Compound & Symmetry & Case & Functional & Remark & Result \\
\hline
Ba$_3$RuO$_5$ & Immm & - & r2SCAN meta-GGA & - & V/N 16.7 Å³/atom \\
RbLiPbCl$_4$ & P2$_1$/m & - & r²SCAN+rVV10 & - & conduction-band effective mass 1.60 m_e \\
Pt$_4$AgAu$_4$ & I4/mmm & - & r2SCAN meta-GGA & - & unscreened plasma frequency 5.92 eV; root-mean-square Fermi velocity 6.17 ×10⁵ m/s; resistivity–mean free path product (ρλ) 9.43 ×10⁻¹⁶ Ω m²; minimum plasma energy ħω_p 5.56 eV; maximum plasma frequency 6.60 eV; figure of merit ρλ along the optimal transport axis 7.46 ×10⁻¹⁶ Ω m² \\
ZnGeP$_2$(110) (I$\bar{4}$2d)/AgGaS$_2$(110) (I$\bar{4}$2d) interface & - & - & HSE06 hybrid DFT & this method missed its lab check & VBO (ZnGeP$_2$ − AgGaS$_2$) 0.74 eV; CBO (ZnGeP$_2$ − AgGaS$_2$) 0.33 eV \\
Fe$_{0.5}$Cr$_{0.5}$B$_4$ & Pnnm & randomly substituted solid solution & r2SCAN meta-GGA & - & mean magnitude of m$_s$(Cr) inside atomic spheres 0.39 μB; mean magnitude of m$_s$(Fe) inside atomic spheres 0.10 μB \\
diantimony pentaselenide (Sb$_2$Se$_5$) & C2/c & - & r2SCAN meta-GGA & - & calculated bandgap energy 0.00 eV \\
Co$_2$RhSi$_2$ & P4/mbm & - & r2SCAN meta-GGA & - & θ$_{CW}$ 73 K \\
smithsonite (zinc(II) carbonate) & - & substitutional Al impurity at the Zn site (AlZn), optimal growth conditions for forming the defect & r²SCAN with HSE06 band edges & further charges may be stable & defect formation energy E^f for a mid-gap Fermi level 0.42 eV \\
FeCu4S4 & I-42m & - & rMS-RPBEl & - & D(E) averaged from about 0.4 eV below to about 0.4 eV above E$_F$ 0.354 states/eV per atom; spin polarization near E$_F$ 63.71 %; largest on-site spin moment 3.161 μB \\
gadolinium disilicate (Gd$_2$Si$_2$O$_7$) & C2/m & - & r2SCAN meta-GGA & - & vibrational free energy at 50 K 81 meV atom⁻¹; vibrational free energy at 100 K 79 meV atom⁻¹; vibrational free energy at 200 K 70 meV atom⁻¹; vibrational free energy at 298 K 54 meV atom⁻¹; vibrational free energy at 600 K -27 meV atom⁻¹; vibrational free energy at 1000 K -187 meV atom⁻¹ \\
FeSe2 & Pa-3 & F on Se's site & r²SCAN with HSE06 band edges & - & ZPL position for hole capture by a center of charge 0 1.23 eV; reorganization energy for hole capture by the q = 0 defect 0.14 eV; average phonon energy for hole capture in charge state 0 30 meV; Huang–Rhys factor (lower bound) for hole capture in the 0 charge state 4.7; classical barrier for nonradiative hole capture in charge state 0 2.14 eV; peak emission energy E$_{em}$ for hole capture at charge 0 (if radiative) 1.09 eV \\
Sr$_3$PbS$_4$ & Pm$\bar{3}$m & - & DFT-LDA & - & calculated bandgap energy 1.31 eV \\
In$_2$GeTe & I$\bar{4}$2d & (211) facet & r²SCAN+rVV10 & - & surface energy per unit area 0.61 J m-2 \\
gallium(III) phosphate (GaPO$_4$) & I$\bar{4}$ & - & DFT (PBEsol) & - & shear elastic modulus 19 GPa; Young's modulus 46 GPa \\
ordered K$_{0.5}$Na$_{0.5}$Br & R$\bar{3}$m & - & r²SCAN+rVV10 shifted to the HSE06 gap & - & energy at which direct absorption first reaches 1 per micrometre 5.54 eV; calculated absorption threshold measured from the band-gap energy 0.01 eV; energy at which direct absorption first reaches 10 per micrometre 6.28 eV; direct contribution to the absorption coefficient at 589 nm 0.00 per μm; ideal solar conversion efficiency of a 0.5 micron thick PV cell without phonon-assisted absorption 0.0 % \\
Y2NiPdO6 & C2/m & - & r²SCAN+U & - & number of 4d electrons per yttrium atom in filled states 1.2; occupied Y 4d band center relative to the valence band maximum -3.35 eV; number of 3d electrons per nickel atom in filled states 8.2; occupied Ni 3d band center relative to the valence band maximum -2.91 eV; number of 4d electrons per palladium atom in filled states 7.9; occupied Pd 4d band center relative to the valence band maximum -3.86 eV \\
C$_{22}$H$_{32}$MnN$_{12}$O$_{10}$ & P$\bar{1}$ & - & r²SCAN+rVV10 & - & closest Mn–O contact distance 2.12 angstrom \\
SrPt$_2$InSn & P2$_1$/m & - & r2SCAN meta-GGA & - & E$_{form}$ -0.85 eV per atom \\
PaPuP$_2$ & R$\bar{3}$m & - & r2SCAN meta-GGA & - & absorption cross section per particle volume (C$_{abs}$/V) for a small sphere immersed in water, 400 to 700 nm 13 μm²/μm³; absorption cross section per particle volume (C$_{abs}$/V) for a small sphere immersed in water, 700 to 1350 nm 7.4 μm²/μm³ \\
RbNa3Cu2As2 & Pm & - & r2SCAN meta-GGA & - & m*$_h$,b 0.36 m_e; hole mass 15° off the ab-plane normal 2.1 m_e; hole eff. mass (15° from a) 4.6 m_e \\
LuS(100) (Fm$\bar{3}$m) on top of AlGaN$_2$(010) (Pmc2$_1$) [wurtzite (10-10)], fit 4 & - & - & r²SCAN+rVV10 & - & shortest nearest-neighbour distance across the interface 2.15 angstrom; potential step due to the interface dipole -1.44 eV \\
Sr$_3$MgIrO$_6$ & R$\bar{3}$c & - & r2SCAN meta-GGA & - & V/N 13.5 Å³/atom \\
glassy Si$_{42.86}$N$_{57.14}$ (at.%) & - & substitutional C impurity at the N site (CN), site average & HSE06 hybrid DFT & this method missed its lab check in oxides; a learned potential made the glass; only 1 of 6 sites gave a value & vertical CTL (+1 → 0) vs. VBM 2.38 eV; vertical transition level (+1 → 0), depth below the conduction band minimum 2.10 eV \\
La2AgAl6Si4 & R-3m & - & r2SCAN meta-GGA & - & absorption cross section per particle volume (C$_{abs}$/V) for a small sphere immersed in water, 400 to 700 nm 11 μm²/μm³; absorption cross section per particle volume (C$_{abs}$/V) for a small sphere immersed in water, 700 to 1350 nm 5.9 μm²/μm³ \\
CaSn0.5Ru0.5O3 & Pnma & random alloy & r2SCAN meta-GGA & - & mean magnitude of m$_s$(Ru) inside atomic spheres 1.14 μB; mean magnitude of m$_s$(O) inside atomic spheres 0.08 μB \\
glassy 53ZnO·34SnO$_2$·13WO$_3$ & - & - & r²SCAN+rVV10 & a learned potential made the glass & specific heat capacity in the harmonic approximation at 100 K 0.184 J/(g K); specific heat capacity in the harmonic approximation at 150 K 0.263 J/(g K); specific heat capacity in the harmonic approximation at 200 K 0.323 J/(g K); specific heat capacity in the harmonic approximation at 250 K 0.368 J/(g K); specific heat capacity in the harmonic approximation at 300 K 0.401 J/(g K); specific heat capacity in the harmonic approximation at 400 K 0.443 J/(g K) \\
B$_2$SeS$_2$ & Cc & - & r²SCAN+rVV10 & - & V/N 14.9 Å³/atom \\
LaTaO$_4$(100) (P2$_1$/c) on top of VFeSb(110) (F$\bar{4}$3m) & - & - & r²SCAN+rVV10 & - & work of separation W$_{sep}$ 1.27 J m-2; shortest nearest-neighbour distance across the interface 1.90 angstrom; potential step due to the interface dipole -0.776 eV \\
barium metagermanate (BaGeO$_3$) & P2$_1$2$_1$2$_1$ & - & r2SCAN meta-GGA & - & wavenumber shift per unit pressure of the highest-lying mode 0.7 cm-1/GPa; γ$_i$ of the highest-frequency mode 0.04; minimum phonon Gruneisen parameter with a low-frequency cutoff of 50 cm-1 0.04; bulk modulus of elasticity 55 GPa \\
orthorhombic YMn2Co4Ge6 (yttrium manganese cobalt germanide) & Cmmm & - & r2SCAN meta-GGA & - & density ρ 7.86 g/cm^3; energy above the lowest-energy combination of other phases 85 meV atom⁻¹; E$_{coh}$ 4.31 eV per atom; total density of states (TDOS) at E$_F$ 0.38 per eV per atom \\
LiTaO$_2$ & P6$_3$/mmc & - & r2SCAN meta-GGA & - & number of 5d electrons per tantalum atom in filled states 3.2; occupied Ta 5d band center relative to the valence band maximum -4.04 eV; number of 2p electrons per oxygen atom in filled states 5.0; occupied O 2p band center relative to the valence band maximum -6.05 eV \\
ScNiZn4 & Pmma & Mn substituting for Sc, 1 in 4 & r2SCAN meta-GGA & - & D(E) averaged from about 0.4 eV below to about 0.4 eV above E$_F$ 0.441 states/eV per atom; spin polarization near E$_F$ -4.55 %; cell spin magnetic moment 4.068 μB; largest on-site spin moment 4.119 μB \\